Calculations on Cs2NaSmBr6 (space group Fm-3m) with r2SCAN+rVV10 shifted to the HSE06 gap yield an optical absorption edge at 10 μm⁻¹ (direct transitions only) of 5.68 eV, a direct absorption coefficient at 589 nm of 0.00 per μm and an ideal solar cell efficiency for a 0.5 μm thick absorber with direct absorption only of 0.0 %.

With r2SCAN shifted to the HSE06 gap, we obtain for Cs4CaNp3O12 (space group Im-3m) an optical absorption edge at 10 μm⁻¹ (direct transitions only) of 3.93 eV, a direct absorption coefficient at 589 nm of 0.00 per μm and an ideal solar cell efficiency for a 0.5 μm thick absorber with direct absorption only of 0.5 %.

Calculations on double perovskite Ba2MgWO6 (space group Fm-3m, No. 225) with r2SCAN shifted to the HSE06 gap yield an optical absorption edge at 10 μm⁻¹ (direct transitions only) of 4.95 eV, a direct absorption coefficient at 589 nm of 0.00 per μm and an ideal solar cell efficiency for a 0.5 μm thick absorber with direct absorption only of 0.0 %.

Calculations on antifluorite Na2Te with r2SCAN+rVV10 shifted to the HSE06 gap yield an optical absorption edge at 10 μm⁻¹ (direct transitions only) of 3.85 eV, a direct absorption coefficient at 589 nm of 0.00 per μm and an ideal solar cell efficiency for a 0.5 μm thick absorber with direct absorption only of 5.1 %.

With r2SCAN+rVV10 shifted to the HSE06 gap, we obtain for elpasolite Cs2NaLaCl6 (space group Fm-3m, No. 225) an optical absorption edge at 10 μm⁻¹ (direct transitions only) of 6.71 eV, a direct absorption coefficient at 589 nm of 0.00 per μm and an ideal solar cell efficiency for a 0.5 μm thick absorber with direct absorption only of 0.0 %.

Calculations on K3HSe (space group Pm-3m, No. 221) with r2SCAN+rVV10 shifted to the HSE06 gap yield an optical absorption edge at 10 μm⁻¹ (direct transitions only) of 4.36 eV, a direct absorption coefficient at 589 nm of 0.00 per μm and an ideal solar cell efficiency for a 0.5 μm thick absorber with direct absorption only of 0.0 %.

With r2SCAN+rVV10 shifted to the HSE06 gap, we obtain for K6EuI8 (space group Fm-3m) an optical absorption edge at 10 μm⁻¹ (direct transitions only) of 6.99 eV, a direct absorption coefficient at 589 nm of 0.00 per μm and an ideal solar cell efficiency for a 0.5 μm thick absorber with direct absorption only of 0.2 %.

With r2SCAN shifted to the HSE06 gap, we obtain for Zn(NO3)2 (space group Pa-3, No. 205) an optical absorption edge at 10 μm⁻¹ (direct transitions only) of 6.77 eV, a direct absorption coefficient at 589 nm of 0.00 per μm and an ideal solar cell efficiency for a 0.5 μm thick absorber with direct absorption only of 0.0 %.